Computed values

Task: estimate the rVV10 result for bcc argon (Im-3m, No. 229) (remark: doubtful: two programs disagree under rVV10).
Answer: volume of the conventional unit cell 70.63 Å³ and number of atoms in the cell 2

Q: What does r²SCAN+rVV10 give for CdIn2SnAs4 (I-4)?
A: The unit cell volume (Z = 2) is 448.8 Å³ and the volume per atom is 28.05 Å³.

Task: estimate the r²SCAN+U result for Li2Ni3O5 (C2/m).
Answer: cell volume V 169.8 Å³ and number of atoms in the cell 20

Task: estimate the r²SCAN+rVV10 result for chromium(II) sulfide (Cmcm, No. 63).
Answer: unit-cell volume (8 atoms) 136.6 Å³

Task: estimate the r2SCAN result for Na₄V₂O₇ (sodium vanadium oxide) (C2, No. 5).
Answer: unit cell volume (26 atoms) 392.1 Å³

Task: estimate the SevenNet-l3i5 (machine-learned potential) result for C15 HfW2 (Fd-3m).
Answer: unit-cell volume 443.6 Å³, number of atoms in the cell 24 and volume per atom 18.48 Å³

Task: estimate the PET-MAD-S 1.6 (machine-learned potential) result for La2Rh2Ag (P2/m).
Answer: unit cell volume (5 atoms) 116.5 Å³

Q: What does r2SCAN give for intermetallic CdZn₉ (P-6m2, No. 187)?
A: The unit-cell volume is 151.2 Å³, the number of formula units Z is 1 and the volume per atom is 15.12 Å³.

Q: What does TM give for CrSbF₆ (R-3, No. 148)?
A: The unit cell volume (hexagonal axes) is 321.7 Å³, the number of atoms in the cell is 24 and the volume per atom is 13.40 Å³.

Task: estimate the PBEsol result for Ga₄PAsSb₂ (P3m1, No. 156).
Answer: volume of the unit cell 199.1 Å³ and number of atoms in the cell 8

Q: What does HSE06 give for WRh2Cu (Pmmm)?
A: The unit cell volume is 54.47 Å³ and the number of atoms in the cell is 4.

Task: estimate the r2SCAN result for MnFe₃AuN₄ (manganese iron gold nitride) (R3m, No. 160).
Answer: volume of the unit cell (hexagonal axes) 314.8 Å³, number of formula units Z 3 and volume per atom 11.66 Å³

Task: estimate the SevenNet-0+D3(BJ) (machine-learned potential) result for YCuS2 (P3m1).
Answer: unit cell volume (Z = 1) 78.89 Å³

Task: estimate the r²SCAN+rVV10 result for MgCd₃Sb₈ (magnesium cadmium antimonide) (C222, No. 21).
Answer: conventional cell volume 750.5 Å³ and number of formula units Z 2

Q: What does HSE06 give for MgRb₂Cl₂Br₂ (I4/mmm, No. 139)?
A: The unit-cell volume is 438.1 Å³ and the number of atoms in the cell is 14.

Task: estimate the PET-OMat-S (machine-learned potential) result for CaC2-type barium peroxide.
Answer: conventional cell volume (Z = 2) 103.7 Å³

Task: estimate the rigid-ion Morse (force field) result for B1 manganese(II) oxide (remark: not the ground state).
Answer: volume of the conventional unit cell 87.53 Å³ and number of atoms in the cell 8

Task: estimate the HSE06 result for HfTaNbC₃ (hafnium tantalum niobium carbide) (P-3m1, No. 164).
Answer: volume of the unit cell (12 atoms) 137.5 Å³ and volume per atom 11.45 Å³

Q: What does rVV10 give for MnCaBr₅Cl (P1, No. 1)?
A: The unit-cell volume is 232.6 Å³, the number of formula units Z is 1 and the volume per atom is 29.07 Å³.

Task: estimate the PBEsol result for In₆P₃As₂Sb (P3m1, No. 156).
Answer: volume of the conventional unit cell 333.6 Å³, number of atoms in the cell 12 and volume per atom 27.80 Å³

Q: What does AM05 give for BaMg2ZnGa (I4mm)?
A: The unit-cell volume (Z = 2) is 252.8 Å³.

Q: What does SCAN give for sulvanite Cu3NbS4 (P-43m)?
A: The volume of the unit cell is 162.9 Å³ and the number of formula units Z is 1.

Task: estimate the PBEsol result for LuBiK₂F₈ (lutetium bismuth potassium fluoride) (P4/mmm, No. 123).
Answer: cell volume V 368.9 Å³, number of atoms in the cell 24 and volume per atom 15.37 Å³

Task: estimate the HSE06 result for Pb₂SiC (P3m1, No. 156).
Answer: cell volume (8 atoms) 169.0 Å³ and volume per atom 21.13 Å³